DFT results

Rh(110)/VRh3(110) stack, fit 3
functional: r2SCAN+rVV10
W_sep: 6.45 J m-2
shortest interatomic distance across the interface: 2.62 angstrom
work function difference (Rh minus VRh3): 0.237 eV

tetragonal GaRu2B2 (I4/mmm)
functional: r²SCAN
B–B nearest-neighbor distance: 2.06 angstrom
shortest Ru–B distance: 2.17 angstrom
shortest Ru–Ga distance: 2.59 angstrom

Ta5Mn24 (I-43m)
functional: r²SCAN
mean Bader effective charge QB of Ta: 0.57 e
mean Bader effective charge QB of Mn: -0.12 e

orthorhombic NiZrSc (Pnma)
functional: r²SCAN
average interband ε₂ between 800 and 2500 nm: 30

rhombohedral Nb4SnBa6O18 (R-3m), 300 K
functional: r²SCAN
lattice heat conductivity: 2.9 W/m-K
isotope-pure lattice thermal conductivity (LTC): 2.9 W/m-K
lattice thermal conductivity κL for 100 nm grains: 2.2 W/m-K
phonon thermal diffusivity: 1.2 mm²/s
isochoric volumetric heat capacity: 2.34 MJ/(m³ K)
anharmonic phonon line width in % of frequency (heat-capacity-weighted average): 2.3

monoclinic TiCoF6 (C2/m)
functional: r2SCAN+U
⟨μ_spin(Co)⟩ including induced moments: 3 Bohr magnetons

orthorhombic Ga3PdSr (Cmcm)
functional: r²SCAN
phonon energy at 50% accumulation of the 77 K electrical resistivity: 12 meV

MoSe2 monolayer on an As(0001) electrode
functional: r2SCAN+rVV10 with HSE06 band edges
remark: this method failed a lab check: a barrier's change between two contacts, against spectra
Ec − EF at the interface: 0.541 eV
EF − Ev at the interface: 1.264 eV

monoclinic NpIn2Cl4F2 (C2/m)
functional: r2SCAN+rVV10
hull distance: 157 meV atom⁻¹
crystal binding energy relative to isolated atoms: 4.05 eV per atom
ρ_calc: 4.75 g cm⁻³
formation energy per atom including spin-orbit coupling: -2.132 eV per atom

orthorhombic ordered Cd0.8Mg0.2Te (Imm2)
functional: PET-MAD-S 1.6 (machine-learned potential)
lowest zone-centre optic mode frequency (negative when imaginary): 23.47 1/cm
isotropic average of the lattice thermal conductivity tensor at 300 K: 3.939 W/m-K
average lattice thermal conductivity of the isotopically pure crystal at 300 K: 3.993 W/m-K

Mg2InSbN4 (Pmn21), at 600 K
functional: r²SCAN
cubic anharmonic force as a percentage of the harmonic force at classical thermal displacements: 22
four-phonon scattering as a percentage of all scattering of heat-carrying phonons: 8
coherence contribution to lattice thermal conductivity in percent: 1

LaSbS2Br2 (P21/c), La on Sb's site, site 4e at 0.23 0.05 0.96
functional: r2SCAN+rVV10 with HSE06 band edges
remark: further charges may be stable
E(2+/0) - E_VBM: 0.87 eV
E_CBM - E(2+/0): 2.12 eV